Calculated properties

| Formula | Space group | System | Theory | Remark | Result |
|---|---|---|---|---|---|
| trigonal Cs2Ga6Ge3Te14 | P-3m1, trigonal | (0001) face | r2SCAN+rVV10 | - | specific surface energy 0.3 J m-2 |
| tetragonal MgSnN2 (magnesium tin nitride) | I-42d, tetragonal | H at an interstitial site (H_i) | HSE06 | - | donor level (0/+1) above Ev 2.15 eV; donor ionization energy (0/+1) 0.03 eV |
| monoclinic Cd2Al2Se5 | P21, monoclinic | - | r2SCAN+rVV10 | - | energy above the convex hull 4 meV atom⁻¹; cohesive energy Ec 3.53 eV atom⁻¹; volumetric mass density 4.82 g/cc |
| AgNb(PO4)2 | C2/m | - | r2SCAN | - | me* 1.70 m0 |
| tetragonal BiOSe | I4/mmm, tetragonal | neutral Bi vacancy (V_Bi), Bi-rich regime | r2SCAN | - | unrelaxed formation energy E_f 4.64 eV |
| ZnCd3Hg2Se4Te2 | Cm | - | MACE-MPA-0 (machine-learned potential) | - | bulk modulus 40 GPa |
| CaLaPdZn | Amm2 | - | r2SCAN | - | mean net atomic charge of Ca from Bader analysis 1.32 e; mean net atomic charge of La from Bader analysis 1.28 e; mean net atomic charge of Pd from Bader analysis -1.60 e; mean net atomic charge of Zn from Bader analysis -1.00 e |
| monoclinic Ag2CdSiSeTe3 | Cm, monoclinic | -1.2% biaxial strain parallel to (100) | PBEsol | - | V/N 29 Å3/atom |
| triclinic C10H6N2O4 | P-1, triclinic | - | r2SCAN+rVV10 | - | C24 -0.9 GPa; C25 0.1 GPa; C26 14.6 GPa; C34 0.3 GPa; C35 7.0 GPa; C36 1.7 GPa |
| monoclinic Cd2Ge2AsP3 | C2, monoclinic | - | r2SCAN | - | optical dielectric constant 11.5; ionic dielectric constant 2.42; index of refraction (n) 3.40; linear birefringence 0.043; sub-bandgap reflectance 0.297; electronic contribution to the polarizability 34.4 Å³ per formula unit |
| CsNpSeF2 | Cmcm | - | r2SCAN+rVV10 | - | distance between the nearest neptunium and fluorine atoms 2.22 angstrom; distance between the nearest neptunium and selenium atoms 2.98 angstrom; distance between the nearest cesium and fluorine atoms 2.99 angstrom |
| orthorhombic Ca2AgSi3 | Fmmm, orthorhombic | holes | r2SCAN with spin–orbit coupling | The undoped crystal's own electrons and holes change the coefficient by 10 μV/K or more up to 10²¹ per cm³ at 300 K, up to 10²¹ at 600 K and up to 10²¹ at 900 K, and the second set's often at heavier doping and lower temperature too. Those values, of which some even have their sign reversed, hang on the overlap, and on giving electrons and holes the same relaxation time. r2SCAN can close a real gap. HSE06 gives these bands no gap | maximum PF/τ at 600 K 0.0071 ×10¹⁰ W/(m K² s); maximum PF/τ at 900 K 0.13 ×10¹⁰ W/(m K² s) |
| orthorhombic YB3C3 | Pmma, orthorhombic | - | r2SCAN | - | shear modulus G 89 GPa; Young's modulus E 225 GPa |
| hexagonal LaAuSi | P63/mmc, hexagonal | - | MACE-MPA-0 (machine-learned potential) | - | bulk modulus 67 GPa |
| CsDyZnTe3 | Cmcm | at 300 K | r2SCAN+rVV10 | - | median free path ℓ of the phonons that carry heat 16 nm; median phonon group velocity (heat-carrying modes) 1.3 km s⁻¹; median relaxation time of heat-carrying phonons 12 ps |
| monoclinic KYbW | - | - | r2SCAN+D3 | - | formation enthalpy -2.7 eV atom⁻¹ |
| BeCN2 | I-42d | electrons | HSE06 with spin–orbit coupling | - | maximum PF/τ at 300 K 8.3 ×10¹⁰ W/(m K² s); maximum PF/τ at 600 K 28 ×10¹⁰ W/(m K² s); maximum PF/τ at 900 K 44 ×10¹⁰ W/(m K² s) |
| orthorhombic Cu2MgF6 | Pnnm, orthorhombic | at 300 kelvin | r2SCAN | - | size of cubic forces relative to harmonic forces in per cent for classical thermal motion 21; four-phonon percentage of the total scattering rate of heat-carrying phonons 9; wave-like tunneling share of κL in percent 11 |
| NbGaF6 | P312 | +0.8% biaxial strain in the (0001) plane | HSE03 | - | calculated Eg (direct) 3.978 eV |
| Sr2CoSi2O7 | P-421m | - | HSE06 | - | calculated minimum vertical gap between the valence and conduction bands 4.59 eV |
| rhombohedral BaCu2Ag | R-3m, rhombohedral | - | r2SCAN | - | N(EF) 0.41 per eV per atom |
| orthorhombic Ti3Mn | Cmcm, orthorhombic | - | r2SCAN | - | net spin moment 0.3 μB/atom |
| triclinic C14H12Br4 | P-1, triclinic | under an applied pressure of 1.5 GPa | HSE06+D3 | - | calculated Eg (direct) 3.483 eV; hole eff. mass (directional harmonic avg.) 1.365 m0 |
| monoclinic ZrIBr | Cm, monoclinic | - | rVV10 | - | calculated energy band gap 0.3 eV |